{"formula": "Tl2ZnSiTe4", "sg": "I-42m", "xc": "r2SCAN+rVV10", "conventional cell volume (16 atoms) [Å³]": 483.7}
{"formula": "PbCl2-type ThS2", "xc": "DFT (LDA)", "conventional cell volume (Z = 4) [Å³]": 255.2, "volume per atom [Å³]": 21.27}
{"formula": "half-Heusler TiCoSb", "sg": "F-43m", "xc": "DFT (LDA)", "conventional cell volume (12 atoms) [Å³]": 191.9}
{"formula": "rhombohedral BaSnF6", "sg": "R-3", "xc": "DFT (PBEsol)", "conventional cell volume (hexagonal axes) [Å³]": 351.0, "number of atoms in the cell": 24}
{"formula": "tetragonal Ag5CuBr8", "sg": "I-4", "xc": "r2SCAN+U+rVV10", "conventional cell volume (Z = 2) [Å³]": 715.7}
{"formula": "orthorhombic NaPbBi", "sg": "Cmmm", "xc": "r2SCAN+rVV10", "conventional cell volume (Z = 4) [Å³]": 345.6}
{"formula": "hexagonal CsBr", "sg": "P63/mmc", "xc": "WC", "conventional cell volume (Z = 2) [Å³]": 226.6}
{"formula": "tetragonal CuMn7C2", "sg": "P4/mmm", "xc": "PET-OMat-S (machine-learned potential)", "conventional cell volume [Å³]": 109.3, "number of formula units Z": 1}
{"formula": "rhombohedral Ga5PAs4", "sg": "R3m", "xc": "PET-OMAD-S+D3(BJ) (machine-learned potential)", "conventional cell volume (hexagonal axes) [Å³]": 644.6, "number of formula units Z": 3}
{"formula": "trigonal Mo4Ru3Ni3", "sg": "P3m1", "xc": "DFT (PBEsol)", "conventional cell volume [Å³]": 134.8, "number of formula units Z": 1}
{"formula": "monoclinic HfMnAu4", "sg": "C2/m", "xc": "hybrid DFT (HSE06)", "conventional cell volume [Å³]": 214.8, "number of atoms in the cell": 12}
{"formula": "rhombohedral Sc2InAlN4", "sg": "R3m", "xc": "PET-MAD-S 1.6 (machine-learned potential)", "conventional cell volume (hexagonal axes) [Å³]": 260.0, "number of formula units Z": 3}